* ordered Ta0.8Nb0.2C in P-3m1, no. 164: r²SCAN unit cell volume (20 atoms) 222.6 Å³
* Bi4Hg2YbEu in I4mm, no. 107: r2SCAN+rVV10 unit cell volume 445.6 Å³, number of formula units Z 2
* BaVH6 in R-3: GAM (remark: doubtful) unit cell volume (hexagonal axes) 316.5 Å³, number of formula units Z 3, volume per atom 13.19 Å³
* ordered GaP0.4As0.4Sb0.2 in I-4m2, no. 119: PBE unit cell volume (20 atoms) 474.2 Å³, volume per atom 23.71 Å³
* Hf2AgCuK2S6 in Amm2, no. 38: SevenNet-0 (machine-learned potential) unit cell volume (24 atoms) 542.0 Å³
* GeC2O4 in C2/c: r2SCAN+rVV10 unit cell volume 358.0 Å³, number of formula units Z 4
* RhGd in Pm-3m, no. 221: LDA unit cell volume (Z = 1) 38.20 Å³
* Rh3Cu in I4/mmm: r²SCAN unit cell volume (Z = 2) 105.9 Å³
* ZrTaAlC in P63mc: PBE unit cell volume (Z = 2) 125.9 Å³
* lithium perchlorate in Pnma, no. 62: optB88-vdW unit cell volume 283.2 Å³, number of atoms in the cell 24, volume per atom 11.80 Å³
* Ba2SH2 in P-3m1, no. 164: PBEsol unit cell volume (5 atoms) 124.7 Å³
* HfIn2C in P63/mmc, no. 194: HSE06 unit cell volume 149.5 Å³, number of atoms in the cell 8, volume per atom 18.69 Å³
* PtNa2As in Cmcm, no. 63: r2SCAN+rVV10 unit cell volume 330.9 Å³, number of atoms in the cell 16
* FeZr6Te2 in P-62m, no. 189: PBE unit cell volume (9 atoms) 191.3 Å³, volume per atom 21.26 Å³
* Mg4Pd3Cu in Pmmm: PBEsol unit cell volume (Z = 1) 123.6 Å³
* ordered Rb0.5Li0.5O in P21/c, no. 14: r²SCAN unit cell volume 234.6 Å³, number of atoms in the cell 16